Computed values

r2SCAN+rVV10 gives pyrite-type magnesium ditelluride an energy separation between the two highest valence bands of 0.00 eV.
r2SCAN gives monoclinic Ga4Zn2Y3 (space group C2/m, #12) a G of 56.8 GPa, a Young's modulus (Y) of 137 GPa, a Poisson's ratio of 0.21, a mass density of 6.17 g/cm³, an inverse volume compressibility of 74.5 GPa and a universal anisotropic index of 1.0.
r2SCAN+U shifted to the HSE06 gap gives Y2MgVO6 (space group C2/m) an absorption threshold for vertical transitions at α = 1 μm⁻¹ of 3.91 eV, a calculated optical absorption onset relative to Eg of 0.90 eV, an absorption threshold for vertical transitions at α = 10 μm⁻¹ of 4.79 eV, a coefficient of direct absorption for 589 nm light of 0.00 per μm and an ideal solar cell efficiency η (thickness L = 0.5 μm, direct absorption) of 0.7 %.
r2SCAN predicts that AmSb5O12 (space group R-3m) has a calculated smallest direct band-gap energy Eg,dir of 0.64 eV and a bandgap calculated with spin–orbit coupling (SOC) of 0.40 eV.
r2SCAN+rVV10 predicts that YPt3(110)/ThS2(011) has a d_min (film–substrate) of 2.26 Å and an interfacial dipole of 0.27 eV.
PBEsol+SOC gives tetragonal ZnAgCaSi2 (space group I-4m2, #119) (-1.5% equibiaxial strain in (001)) a DOS within ~0.2 eV of EF of 0.195 states/eV per atom.
PET-MAD-S 1.6 (machine-learned potential) predicts that tetragonal RhTi2 (space group I4/mmm, #139) (-0.5% equibiaxial strain in (100)) has an E_strain of 0.347 meV atom⁻¹ and a half-trace of the in-plane stress tensor (compression negative) of -0.873 GPa.
PBEsol gives tetragonal Co2CaAs2 (space group I4/mmm, #139) a plasma frequency of the majority-spin carriers of 3.1 eV, a majority-spin DOS at EF of 0.33 per eV per atom, an e–ph coupling parameter λ_maj of majority-spin electrons of 0.42, a spin-resolved λtr for the majority channel of 0.45, a ħω_p (minority spin) of 2.5 eV and a Fermi-level DOS of minority-spin electrons of 0.21 per eV per atom.
HSE06 predicts that the S(O) defect in monoclinic samarium iodate (space group P2_1/c, #14) (4e site (0.36, 0.66, 0.05)) (remark: 4f levels left out) has a (0/+) defect level above the top of the valence band of 2.26 eV and a donor ionization energy (0/+) of 2.74 eV.
r2SCAN+rVV10 gives a-Ge–Sb–Te (27 at.% Ge, 37 at.% Sb and 36 at.% Te) (remark: a learned potential made the glass; its conductivities tend to be high) a minimum thermal conductivity at 300 K (Cahill-Pohl model) of 0.29 W/mK, a Cahill–Pohl κ_min(T → ∞) of 0.30 W/mK, a speed of sound (longitudinal) of 2.57 km/s and a transverse acoustic velocity of 1.41 km/s.
r2SCAN gives orthorhombic Zn10Mg2Y (space group Fmmm, #69) an imaginary part of the interband dielectric function at 0.5 eV of 64, an imaginary part of the interband dielectric function at 0.75 eV of 59, an imaginary part of the interband dielectric function at 1 eV of 57, an imaginary part of the interband dielectric function at 1.25 eV of 46, an imaginary part of the interband dielectric function at 1.5 eV of 45 and an imaginary part of the interband dielectric function at 2 eV of 34.
HISS gives orthorhombic CoAl (space group Pnma, #62) a DOS within ~0.2 eV of EF of 0.342 states/eV per atom.
HSE06 + spin-orbit coupling gives n-type carriers in cubic Ca4LiB3N6 (space group Im-3m, #229) a Seebeck coefficient α for a doping density of 1e+18/cm³ at 600 K of -468 uV/K, a Seebeck coefficient α for a doping density of 1e+19/cm³ at 600 K of -274 uV/K and a Seebeck coefficient α for a doping density of 1e+20/cm³ at 600 K of -107 uV/K.
r2SCAN gives cubic SnZnTi6 (space group Pm-3, #200) a DOS within ~0.2 eV of EF of 1.129 states/eV per atom.
r2SCAN predicts that tetragonal AgScY2O (space group P4/mmm, #123) has a reflectance at 450 nm of 47 %, a reflectance at 550 nm of 54 %, a reflectance at 633 nm of 48 % and a reflectance at 650 nm of 48 %.
r2SCAN predicts that tetragonal ZnSrBaN2 (space group I4mm, #107) (remark: signs depend on the cell's orientation) has a piezoelectric coefficient d15 of 12.0 pC/N, a piezoelectric coefficient d31 of 4.8 pC/N and a piezoelectric coefficient d33 of -5.6 pC/N.